Computed values

crystal & symmetry & method & reflectance (450 nm) [%] & reflectance (550 nm) [%] & reflectance (633 nm) [%] & reflectance (650 nm) [%] \\
\hline
V$_5$SiC$_2$ & I4/mcm & r2SCAN meta-GGA & 48 & 54 & 58 & 57 \\
Pd$_6$SrAs$_2$ & P4/mmm & r2SCAN meta-GGA & 56 & 55 & 57 & 59 \\